Simulation summary

crystal; symmetry; system; theory; remark; result; measured
ZnAsI; Cmcm, no. 63; -; r2SCAN+D3(BJ); doubtful: the gap is so narrow that the bands may be crossed or inverted; calculated band gap 0.12 eV; -
glassy Nb0.94Ta0.06O2.5; -; -; r2SCAN+rVV10; "a learned potential made the glass; the cells have voids"; "harmonic heat capacity (100 K) 0.198 J/(g K); harmonic heat capacity (150 K) 0.295 J/(g K); harmonic heat capacity (200 K) 0.370 J/(g K); harmonic heat capacity (250 K) 0.426 J/(g K); harmonic heat capacity (300 K) 0.468 J/(g K); harmonic heat capacity (400 K) 0.523 J/(g K)"; -
ZnHgSSe; P3m1; -; PET-OMat-S (machine-learned potential); -; lowest optical phonon at the zone centre (negative if imaginary) 36.97 cm⁻¹; -
PdRhF6; R-3, no. 148; -; r2SCAN shifted to the HSE06 gap; -; "calculated onset above band gap 0.11 eV; onset of direct absorption at 10 per μm 1.64 eV; direct absorption at 589 nm 26 per μm; efficiency of an ideal solar cell 0.5 μm thick by direct absorption 27.8 %"; -
Ba3MgAg2; P4/mmm, no. 123; (110) facet, film thickness 5.7 Å; r²SCAN; -; density of states within about 0.2 eV of the Fermi level 0.941 states/eV per atom; -
Ag10Si4O13; P-1, no. 2; aluminum on the silicon site, lattice site 2i, frac. coords [0.22, 0.58, 0.75]; r2SCAN with HSE06 band edges; further charges may be stable; "transition level above valence band (0/-1) 0.69 eV; transition level below conduction band (0/-1) 0.94 eV"; -
RbTlSiS3; C2/m, no. 12; -; r2SCAN+rVV10; -; "bulk over shear modulus 2.53; longitudinal sound speed 2.77 km/s; transverse sound speed 1.41 km/s; mean sound speed 1.58 km/s; Debye temperature 155 K; minimum lattice thermal conductivity 0.34 W/(m K)"; -
MgCd2Se2S; Cmc2_1, no. 36; -; r2SCAN+rVV10; -; "rms displacement along one axis at 298 K (Mg) 0.127 Å; rms displacement along one axis at 298 K (Cd) 0.141 Å; rms displacement along one axis at 298 K (Se) 0.124 Å; rms displacement along one axis at 298 K (S) 0.119 Å"; -
ZrTa2Ga; Cmcm; -; r²SCAN; -; "shear modulus 57.5 GPa; Young's modulus 153 GPa; Poisson ratio 0.33; density 11.6 g/cm³; hydrostatic bulk modulus 151 GPa; universal anisotropy index 1.8"; -
La4PtGa12; Im-3m, no. 229; -; r²SCAN; -; "states at the Fermi level per eV per atom of its element (La 5d) 0.27; states at the Fermi level per eV per atom of its element (La 4f) 0.076; states at the Fermi level per eV per atom of its element (Pt 5d) 0.10; states at the Fermi level per eV per atom of its element (Ga 4s) 0.046; states at the Fermi level per eV per atom of its element (Ga 4p) 0.17"; -
La6InBi; P4/mmm, no. 123; -; r²SCAN; -; states at the Fermi level 1.21 per eV per atom; -
RbTiF4; P4/mbm; -; HSE; -; calculated least direct gap 3.47 eV; -
ScNi2As2; P4/nmm, no. 129; -; r²SCAN; -; "colour CIELAB (L*) 78; colour CIELAB (a*) 3; colour CIELAB (b*) 8; colour CIELAB (C*) 8"; -
BaCa3S4; Cmmm; -; PET-OMat-S (machine-learned potential); without LO-TO splitting; highest zone-center phonon 270 cm⁻¹; -
Ruddlesden–Popper Ba3Zr2O7; -; -; r²SCAN; -; electron effective mass 0.57 electron masses; -
Cs2CdHfS4; Fddd; -; r2SCAN+rVV10; -; electron effective mass 0.43 electron masses; -
Cs2Ag2SeS; P21/m; -; r2SCAN+rVV10; -; calculated least direct gap 2.24 eV; -
Y3Co4As4; Immm, no. 71; -; GGA-PBEsol; -; density of states within about 0.4 eV of the Fermi level 0.722 states/eV per atom; -
Rb2CdZn2S4; C2/m, no. 12; neutral zinc vacancy, 36-atom supercell; DD-r2SCANH; doubtful; "calculated widest gap near the Fermi level 2.958 eV; net spin moment of the cell 2 μB; largest spin moment on one atom 0.329 μB"; -
ZrVS4; Pc, no. 7; -; HSE; -; magnetic moment 0.17 μB per atom; -
SrLa3In4; P4/mmm; -; r²SCAN; -; "quadrupole coupling size (In) 38.2 MHz; highest NQR line (In) 6.13 MHz"; -
substitutional Pt on the Al site at the Al(001)/Si(001) interface; -; 1.69 × 10¹⁴ atoms per square centimeter; HSE; "an idealized interface; the same calculation in r2SCAN failed its lab check"; "electron barrier 0.85 eV; hole barrier 0.30 eV"; -
alpha-silicon nitride; -; tin on the silicon site, 6c lattice site at (0.08, 0.51, 0) in reduced coordinates; HSE; further charges may be stable; "transition level above valence band (0/-2) 4.52 eV; transition level below conduction band (0/-2) 1.61 eV"; -
r-BN; R3m; -; r2SCAN+rVV10; -; "highest phonon frequency 1622 cm-1; highest longitudinal phonon frequency at gamma 1622 cm-1; mean phonon frequency 841 cm-1; Debye temperature of the mean phonon frequency 1614 K; widest phonon gap 18 cm-1; zero point energy 156.4 meV/atom"; "BN (cubic, F-43m): zone-centre LO phonon = 1305 cm⁻¹ (polycrystal, Raman scattering); BN (phase not stated): Debye temperature = 600 K (calorimetric, for T near half the Debye temperature, specific heat)"
MnFe5Al4; Pmmm, no. 47; -; r2SCAN+DMFT at 600 K with a fixed double counting, paramagnetic; -; "paramagnet's gap by DMFT 0.0 eV; largest instantaneous local moment along one axis by DMFT 2.91 μB; lasting local moment by DMFT 2.31 μB"; -
ThOS; P4/nmm; -; revPBE; -; "lattice constant a 3.995 Å; lattice constant c 6.827 Å"; a = 3.96, c = 6.75 Å (PbFCl type)
Zn2InTaN4; Pmn2_1, no. 31; (120) facet, ZnN-terminated, with In, N and ZnN beneath; r²SCAN; -; surface energy 1.17 J/m²; -
MgHgZn3S5; R3m, no. 160; -; HSE; -; volume 21.6 Å³ per atom; -
NiTi3S6; R-3, no. 148; -; r²SCAN; -; "site moments (Ni) 0.94 μB; site moments (S) 0.05 μB"; -
Ti2FeCo3; P-3m1; -; r²SCAN; -; "permittivity at 633 nm (ε1) 12; permittivity at 633 nm (ε2) 27"; -
Rb2HfBr6; I4/m; -; GGA-PBEsol; without LO-TO splitting; highest zone-center phonon 201 cm⁻¹; -
In2S3 (indium sulfide); Cc, no. 9; -; r2SCAN+rVV10 and r2SCAN; -; "largest shear thickness coupling k2 5.3 %; largest clamped film e31f 0.35 C/m²; largest harvesting figure 1.2 GPa"; -